{"compound": "tetragonal Sr2TiPd3As4", "space_group": "P-4m2", "method": "r2SCAN", "volume dependence of the magnetic moment, ∂ln m/∂ln V": 1.24, "bulk modulus [GPa]": 90.0}
{"compound": "triclinic Zn4Cd6SeSTe8", "space_group": "P1", "system": "+0.5% isotropic strain within the (001) plane", "method": "r2SCAN", "volume [A^3/atom]": 31}
{"compound": "monoclinic NaBiSnS3", "space_group": "P2_1/m", "method": "r2SCAN+rVV10 shifted to the HSE06 gap", "static refractive index n(0)": 2.97, "high-frequency dielectric constant ε∞": 8.83, "real part of the complex refractive index at 589 nm": 3.53, "long-wavelength Δn": 0.075, "Δn(589 nm)": 0.243, "photon energy hν at the 1 per micron onset of direct absorption [eV]": 2.07}
{"compound": "InGaAs2(112) [zincblende (110)]/cubic CdSe(110) interface, fit 2", "method": "r2SCAN+rVV10 with HSE06 band edges", "remark": "not checked against measurements", "VBM of InGaAs2 relative to CdSe [eV]": 0.87, "CBM of InGaAs2 relative to CdSe [eV]": 0.04}
{"compound": "CuSnF6", "space_group": "P-1", "system": "at 300 K", "method": "r2SCAN", "50% quantile of the κL-weighted phonon frequency distribution for a 100 nm grain size [cm⁻¹]": 64, "90% quantile of the κL-weighted phonon frequency distribution for a 100 nm grain size [cm⁻¹]": 224}
{"compound": "cubic neptunium hexaboride", "space_group": "Pm-3m", "method": "r2SCAN", "Re εr at 633 nm wavelength": 1.7, "ε2 at 633 nm": 14}
{"compound": "tetragonal Rb3KO2", "space_group": "P-4m2", "method": "PET-OMat-S (machine-learned potential)", "B0 [GPa]": 26}
{"compound": "zinc-blende aluminum phosphide", "system": "interstitial P, in the growth environment that most promotes this defect", "method": "r2SCAN with HSE06 band edges", "formation energy E_f of the defect with charge +3 for a Fermi level at the top of the valence band [eV]": 2.05, "formation energy E_f of the defect with charge +2 for a Fermi level at the top of the valence band [eV]": 2.30, "formation energy E_f of the defect with charge +1 for a Fermi level at the top of the valence band [eV]": 2.25, "formation energy E_f of the defect with charge 0 for a Fermi level at the top of the valence band [eV]": 3.56, "formation energy E_f of the defect with charge -1 for a Fermi level at the top of the valence band [eV]": 5.01}
{"compound": "orthorhombic LaAg4Al", "space_group": "Cmmm", "method": "r2SCAN", "principal EFG component Vzz at the La site [×10²¹ V/m²]": 6.28, "asymmetry parameter η of the La EFG tensor": 0.32, "absolute value of eQV_zz/h at the lanthanum nucleus [MHz]": 31.3, "max. NQR freq. (La) [MHz]": 6.64, "principal EFG component Vzz at the Al site [×10²¹ V/m²]": 0.48, "asymmetry parameter η of the Al EFG tensor": 0.63}
{"compound": "TiAuAl", "system": "(11-20)-cut slab, thickness ~9 Å, Ga replacing the outermost Al atoms", "method": "HSE06", "density of states within about 0.2 eV of the Fermi energy [states/eV per atom]": 0.704}
{"compound": "monoclinic MgMnGa", "space_group": "P2_1/m", "method": "r2SCAN", "E_f [eV per atom]": -0.2}
{"compound": "cubic Ni6Zn2N (111)", "space_group": "Fm-3m", "system": "film 8.3 angstroms in thickness", "method": "r2SCAN", "surface energy [J/m2]": 1.9}
{"compound": "tetragonal MgZn3O4", "space_group": "P-4m2", "method": "PET-OMAD-S (machine-learned potential)", "average κL at 300 K [W/m-K]": 29.17, "κL perpendicular to c at 300 K [W/m-K]": 32.08, "c-axis phonon thermal conductivity κph at T = 300 K [W/m-K]": 23.36, "direction-averaged lattice contribution to the thermal conductivity at 300 K with every element isotopically pure [W/m-K]": 31.23}
{"compound": "tetragonal Sc2TiIn", "space_group": "P4/mmm", "method": "LAK", "E_f [eV per atom]": -0.2}
{"compound": "triclinic Tl2BaTcI8", "space_group": "P-1", "method": "r2SCAN+rVV10", "net spin moment [Bohr magnetons per atom]": 0.0}
{"compound": "rhombohedral Ga3O3(PO4)", "space_group": "R3m", "system": "interstitial O, in the growth environment that most promotes this defect", "method": "r2SCAN with HSE06 band edges", "formation energy for EF in the middle of the band gap [eV]": 4.05}
{"compound": "rhombohedral LiTl2AsI6", "space_group": "R3", "method": "r2SCAN+rVV10", "mean atoms-in-molecules (AIM) charge on Li [e]": 0.91, "mean atoms-in-molecules (AIM) charge on Tl [e]": 0.65, "mean atoms-in-molecules (AIM) charge on As [e]": 0.68, "mean atoms-in-molecules (AIM) charge on I [e]": -0.48}
{"compound": "tetragonal CdMnAl4Se8", "space_group": "P-4", "method": "r2SCAN+rVV10", "E_above_hull [meV per atom]": 0.0, "E_coh per atom [eV per atom]": 3.93, "density ρ [g/cc]": 4.28}
{"compound": "KNa2BO3", "space_group": "Pmmn", "system": "F on O's site, site 2b at 0.25 0.75 0.96", "method": "HSE06", "(+/0) donor level above the valence band [eV]": 4.18, "(+/0) donor level below the conduction band [eV]": 0.50, "(0/−) acceptor level above the valence band [eV]": 4.43, "(0/−) acceptor level below the conduction band [eV]": 0.25}
{"compound": "RuO2(110) on top of Rb2PbCl6(100)", "method": "r2SCAN+rVV10", "minimum distance across the interface d_min [Å]": 2.37, "interface dipole (ID) [eV]": 0.71}
{"compound": "monoclinic silica", "space_group": "Cc", "system": "B substitutional on Si, 4a position (0, 0.13, 0), optimal growth conditions for forming this defect", "method": "r2SCAN with HSE06 band edges", "remark": "further charges may be stable", "formation energy for EF in the middle of the band gap [eV]": 0.93}
{"compound": "trigonal ScPd2ZnAl2", "space_group": "P-3m1", "method": "r2SCAN", "principal EFG component Vzz at the Sc site [×10²¹ V/m²]": -2.14, "asymmetry parameter η of the Sc EFG tensor": 0.00, "absolute value of eQV_zz/h at the scandium nucleus [MHz]": 11.4, "max. NQR freq. (Sc) [MHz]": 2.43, "principal EFG component Vzz at the Pd site [×10²¹ V/m²]": 6.02, "asymmetry parameter η of the Pd EFG tensor": 0.00}
{"compound": "hexagonal ScMg2Ga6", "space_group": "P6/mmm", "method": "r2SCAN", "ε″ (interband, 3 eV)": 15, "ε″ (interband, 5 eV)": 4.9}
{"compound": "monoclinic C13H13N3O4", "space_group": "Pc", "method": "r2SCAN+rVV10 shifted to the HSE06 gap", "static refractive index n(0)": 1.81, "high-frequency dielectric constant ε∞": 3.28, "real part of the complex refractive index at 589 nm": 1.88, "long-wavelength Δn": 0.333, "Δn(589 nm)": 0.375, "Abbe number Vd": 14}
{"compound": "orthorhombic La4PdAu3", "space_group": "Pmm2", "method": "r2SCAN", "hyperbolic spectral bandwidth Δ(ħω) [eV]": 0.00, "average interband ε₂ between 800 and 2500 nm": 33}
{"compound": "rhombohedral MgAs2Te2Se2", "space_group": "R-3m", "method": "strained cells' levels (r2SCAN, without spin-orbit coupling)", "electron deformation potential [eV]": 3.7}
{"compound": "Fm-3m TiN(100) on P4/nmm SmSF(001)", "method": "r2SCAN+rVV10", "minimum distance across the interface d_min [Å]": 2.76, "interface dipole (ID) [eV]": -1.80}
{"compound": "hcp Ag", "space_group": "P63/mmc", "system": "Ni substituting for Ag, 1 in 36", "method": "r2SCAN", "density of states within about 0.4 eV of the Fermi energy [states/eV per atom]": 0.324}
{"compound": "LaIrGe", "space_group": "P213", "method": "LDA", "density of states within about 0.4 eV of the Fermi energy [states/eV per atom]": 0.416}
{"compound": "BaMg2Ga3", "space_group": "Cmcm", "method": "r2SCAN", "N_5d(EF) of Ba in states/(eV·Ba atom)": 0.45, "N_4s(EF) of Ga in states/(eV·Ga atom)": 0.040, "N_4p(EF) of Ga in states/(eV·Ga atom)": 0.49}
{"compound": "Ag3Au6In", "space_group": "P21/m", "method": "r2SCAN", "Drude plasma frequency [eV]": 6.92, "√⟨v_F²⟩ [×10⁵ m/s]": 10.8, "ρλ [×10⁻¹⁶ Ω m²]": 11.7, "smallest principal plasma frequency [eV]": 6.55, "ωp,max [eV]": 7.17, "ρ × λ (best axis) [×10⁻¹⁶ Ω m²]": 10.8}
{"compound": "trigonal MgCd2Zn5Se8", "space_group": "P3m1", "method": "SCAN0", "calculated Eg (direct) [eV]": 2.923}